First-principles data

| crystal | space group | experiment | functional | result |
|---|---|---|---|---|
| MnNi4O5 | I4/m, no. 87 | - | r²SCAN+U | mass per unit volume 6.47 g/cm³; E_compound − E_competing phases 11 meV per atom |
| Tl2Cu2Sn3Se8 | C2/m | - | DFT (r2SCAN) | mass per unit volume 5.90 g/cm³; E_compound − E_competing phases 26 meV per atom; cohesive energy of the solid 3.20 eV atom⁻¹ |
| IrOsW | Pnma, no. 62 | - | DFT (r2SCAN) | mass per unit volume 21.43 g/cm³; cohesive energy of the solid 7.91 eV atom⁻¹; DOS at the Fermi level 0.65 per eV per atom |
| BiNiO5As | P-1, no. 2 | - | DFT-PBE | mass per unit volume 6.45 g/cm³; E_compound − E_competing phases 59 meV per atom; cohesive energy of the solid 4.35 eV atom⁻¹ |
| NbAs2S2 | R3m, no. 160 | - | r²SCAN+D3 | mass per unit volume 4.99 g/cm³; E_compound − E_competing phases 13 meV per atom; DOS at the Fermi level 0.54 per eV per atom |
| ZnLaPO | R-3m, no. 166 | - | DFT (r2SCAN) | mass per unit volume 5.64 g/cm³; E_compound − E_competing phases -110 meV per atom; cohesive energy of the solid 5.00 eV atom⁻¹ |
| rhombohedral potassium iodate | - | KIO3 (monoclinic): density = 3.89 g/cm³ (298 K) | DFT (r2SCAN) | mass per unit volume 3.98 g/cm³; E_compound − E_competing phases 8 meV per atom; cohesive energy of the solid 3.11 eV atom⁻¹ |
| strontium titanate | Ima2, no. 46 | SrTiO3 (Pm-3m): density = 5.13 g/cm³ (specific gravity) | DFT (r2SCAN) | mass per unit volume 5.10 g/cm³; E_compound − E_competing phases -47 meV per atom; cohesive energy of the solid 6.45 eV atom⁻¹ |
| Eu2AlSiO6 | P4/mmm | - | DFT (r2SCAN) | mass per unit volume 7.47 g/cm³; cohesive energy of the solid 6.23 eV atom⁻¹; DOS at the Fermi level 0.875 per eV per atom |
| SrPd2Ga2 | I4/mmm | - | DFT-PBEsol | mass per unit volume 7.46 g/cm³; DOS at the Fermi level 0.59 per eV per atom |
| Cr2KO4 | C2/m, no. 12 | - | DFT-PBE | mass per unit volume 3.68 g/cm³; E_compound − E_competing phases 42 meV per atom; cohesive energy of the solid 5.01 eV atom⁻¹; DOS at the Fermi level 0.45 per eV per atom |
| Sn2CuBa | Cmcm, no. 63 | - | DFT (r2SCAN) | mass per unit volume 6.64 g/cm³; E_compound − E_competing phases 25 meV per atom; cohesive energy of the solid 3.61 eV atom⁻¹; DOS at the Fermi level 0.45 per eV per atom |